Computed values

With r²SCAN+rVV10, we obtain for Ba2HgSn in Fm-3m a cell volume V of 586.6 Å³ and a number of formula units Z of 4.

Calculations on CaYCuI₆ in C2, no. 5 with r²SCAN+rVV10 yield a cell volume V of 740.9 Å³, a number of formula units Z of 2 and a volume per atom of 41.16 Å³.

Calculations on BiMnF6 in P-1 with r²SCAN+U+rVV10 yield a cell volume V of 412.5 Å³ and a number of atoms in the cell of 32.

With PBE+D3, we obtain for InTe (indium monotelluride) in C2/m, no. 12 (remark: doubtful: it relaxed to a cell whose proportions differ from the given one's by over 8%) a cell volume V of 265.7 Å³ and a number of atoms in the cell of 8.

With DFT (LDA), we obtain for NiFe in Pm-3m a cell volume V (Z = 1) of 21.48 Å³ and a volume per atom of 10.74 Å³.

Calculations on WSSe in P-6m2 with rVV10 yield a cell volume V of 119.6 Å³ and a number of atoms in the cell of 6.

With hybrid DFT (HSE06), we obtain for CdPbSSe in P-6m2, no. 187 a cell volume V of 199.2 Å³ and a number of atoms in the cell of 8.

With DFT (r2SCAN), we obtain for Cu₁₁O₈(AsO₄)₂ in P-1, no. 2 a cell volume V (Z = 1) of 313.2 Å³.

With PET-OMat-S (machine-learned potential), we obtain for Co₄Pd₃Ni₃ in P3m1, no. 156 a cell volume V (10 atoms) of 123.8 Å³.

Calculations on YNi5Al in Pnma with DFT (r2SCAN) yield a cell volume V of 368.2 Å³ and a number of atoms in the cell of 28.

With hybrid DFT (HSE06), we obtain for Sc₂TiCu₃ in Cmmm, no. 65 (remark: doubtful) a cell volume V (Z = 2) of 199.4 Å³.

With DFT-PBEsol, we obtain for Ti3Ru2Sn3 in P-62m a cell volume V of 139.0 Å³ and a number of atoms in the cell of 8.

With DFT (r2SCAN), we obtain for KNd(SO₄)₂ in P2₁/c, no. 14 a cell volume V (48 atoms) of 658.1 Å³ and a volume per atom of 13.71 Å³.

Calculations on Pd₂In₃ in P-3m1, no. 164 with DFT (r2SCAN) yield a cell volume V (Z = 1) of 99.80 Å³.

With DFT (r2SCAN), we obtain for Bi₃₁RuO₄₈ in R3, no. 146 a cell volume V (hexagonal axes) of 4255 Å³, a number of atoms in the cell of 240 and a volume per atom of 17.73 Å³.

Calculations on GdCl₂ (gadolinium dichloride) in R3m, no. 160 with HSE06+D3 yield a cell volume V (hexagonal axes, Z = 3) of 225.2 Å³.

Calculations on karrooite (magnesium dititanate) with DFT-PBE yield a cell volume V (32 atoms) of 373.0 Å³.

Calculations on KBiW2O8 in I-4 with DFT-PBEsol yield a cell volume V (24 atoms) of 337.8 Å³.

Calculations on Ca₂Rh₄Sn₃Ge in P-4m2, no. 115 with DFT (r2SCAN) yield a cell volume V of 205.3 Å³, a number of formula units Z of 1 and a volume per atom of 20.53 Å³.

Calculations on ScAlO₃ (scandium aluminate) in R32, no. 155 with DFT-PBE yield a cell volume V (hexagonal axes, Z = 6) of 309.7 Å³ and a volume per atom of 10.32 Å³.

With PET-MAD-S 1.6 (machine-learned potential), we obtain for ordered Mg₀.₅Cd₀.₅Se₀.₂₅Te₀.₇₅ in R3m, no. 160 a cell volume V (hexagonal axes) of 785.0 Å³ and a number of atoms in the cell of 24.

With vdW-DF-cx, we obtain for rhombohedral Sb2Se3 in R-3m a cell volume V (hexagonal axes) of 413.6 Å³ and a number of atoms in the cell of 15.

With DFT-PBEsol, we obtain for Hg₂SeTe in R-3m, no. 166 a cell volume V (hexagonal axes) of 300.6 Å³ and a number of formula units Z of 3.

Calculations on In₃BiTe₄ in I4/mmm, no. 139 with DFT-PBEsol yield a cell volume V (16 atoms) of 488.7 Å³ and a volume per atom of 30.55 Å³.

Calculations on FrVTeO₆ in Imma, no. 74 with DFT (r2SCAN) yield a cell volume V (Z = 4) of 509.0 Å³ and a volume per atom of 14.14 Å³.

With DFT (r2SCAN), we obtain for WMn₄Pb₄ in C2/m, no. 12 a cell volume V (Z = 4) of 802.8 Å³.

Calculations on KCa₂TcN₄ in Pmn2₁, no. 31 with DFT (r2SCAN) yield a cell volume V of 276.2 Å³ and a number of atoms in the cell of 16.

Calculations on NaAg3ZrTe4 in P-43m with DFT-PBEsol yield a cell volume V of 281.8 Å³, a number of formula units Z of 1 and a volume per atom of 31.31 Å³.

Calculations on PrIrSi₃ in I4mm, no. 107 with DFT-PBE yield a cell volume V of 180.8 Å³ and a number of formula units Z of 2.

Calculations on Ga4N3P in P3m1 with PBE+D3(BJ) (remark: doubtful: the cell may not be fully relaxed) yield a cell volume V (Z = 2) of 285.6 Å³.

With hybrid DFT (HSE06), we obtain for Sr₃AlGaAs₄ in C2, no. 5 a cell volume V of 972.8 Å³, a number of atoms in the cell of 36 and a volume per atom of 27.02 Å³.

With DFT (r2SCAN), we obtain for SrCaPb2Ti4O12 in I4/mmm a cell volume V (40 atoms) of 477.4 Å³.